Simulation summary

r²SCAN+U gives V₂CrFeO₈ (space group P1) a formation enthalpy of -2.14 eV/atom.
r2SCAN meta-GGA gives YBiPuO2 (space group I4mm) a bare plasma frequency ω_pl of 3.66 eV, a root-mean-square Fermi velocity of 4.55 ×10⁵ m/s, a ρ_0 × λ of 24.4 ×10⁻¹⁶ Ω m², a lowest Drude plasma frequency of 0.58 eV, a largest principal value of ω_p of 4.46 eV and a ρλ product along the best axis of 16.9 ×10⁻¹⁶ Ω m².
r2SCAN meta-GGA gives AcYO₂S (space group P4mm) a formation enthalpy of -3.42 eV/atom.
r2SCAN meta-GGA gives a disordered solid solution of Zn₁.₅Mg₀.₅PN₃ (space group Cmc2₁) a mixing enthalpy ΔH_mix of 0.3 meV/atom, a ΔH_mix/[x(1 − x)] of 0.006 eV per shared site, a crystal density of 4.81 g/cm^3 and a volume in excess of the Vegard's law prediction of 0.0 %.
r2SCAN meta-GGA gives Mn3Pt (space group I4/mmm) a K_0 of 124 GPa. As measured, Mn3Pt (Pm-3m) has a bulk modulus of 111 GPa.
r2SCAN meta-GGA predicts that Sn₉Ni₄Mg₁₁ (space group Cmmm) has an orbital-resolved DOS at E_F for Ni 3d (eV⁻¹ per Ni atom) of 0.47, an orbital-resolved DOS at E_F for Sn 5s (eV⁻¹ per Sn atom) of 0.055 and an orbital-resolved DOS at E_F for Sn 5p (eV⁻¹ per Sn atom) of 0.47.
r2SCAN meta-GGA gives Ag₃Fr₄F₁₀ (space group I4/mmm) a bare plasma frequency ω_pl of 2.07 eV, a root-mean-square Fermi velocity of 3.82 ×10⁵ m/s, a ρ_0 × λ of 46.0 ×10⁻¹⁶ Ω m², a lowest Drude plasma frequency of 0.15 eV, a largest principal value of ω_p of 2.54 eV and a ρλ product along the best axis of 30.7 ×10⁻¹⁶ Ω m².
r²SCAN+rVV10 predicts that Cs3RbK2Cl6 (space group C2/m) has an electric field gradient V_zz at Rb of 2.24 ×10²¹ V/m², a η_Q(Rb) of 0.12, a size of the Rb NMR quadrupolar coupling C_Q of 7.23 MHz, a highest Rb NQR frequency of 3.62 MHz, an electric field gradient V_zz at K of 0.53 ×10²¹ V/m² and a η_Q(K) of 0.12.
r2SCAN meta-GGA predicts that Pt₃Pd₂Ge₂ (space group C2/m) has an Im ε_inter at ħω = 0.5 eV of 58, an Im ε_inter at ħω = 0.75 eV of 34, an Im ε_inter at ħω = 1 eV of 25, an Im ε_inter at ħω = 1.25 eV of 25, an Im ε_inter at ħω = 1.5 eV of 21 and an Im ε_inter at ħω = 2 eV of 16.
r²SCAN+rVV10 predicts that a P6₂22 NbSi₂(0001)/R3̄m KNdS₂(0001) junction has a shortest interatomic distance across the interface of 3.29 Å and an interface dipole barrier of 1.66 eV.
r²SCAN+U gives WFe₂ZnSr₆O₁₄ (space group C2) an atomic volume of 13.0 Å³ per atom.
r2SCAN meta-GGA predicts that GaIn₃TeSe₃ (space group R3m) has a calculated band-gap energy of 0.91 eV.
r²SCAN+SOC gives PdRhNiSc (space group Pmmm) a spin-only saturation magnetization μ₀M_s of 0.21 T.
HISS predicts that Fe2Co3Ge (space group P-3m1) has a N(E) within ~0.2 eV of E_F of 0.105 states/eV per atom, a spin polarization ratio near the Fermi energy of 98.75 % and a maximum local spin moment of 3.364 Bohr magnetons.
DFT (PBEsol) predicts that Zn₂SnSeS₂ (space group C2/m) has a formation enthalpy of -0.38 eV/atom.
r2SCAN meta-GGA predicts that Zr in dilute solid solution in D0a AlCu₃ (remark: it replaces Al; with a chemical potential of -0.69 eV for the replaced atom) has a solution enthalpy referenced to the pure solute element of 0.24 eV.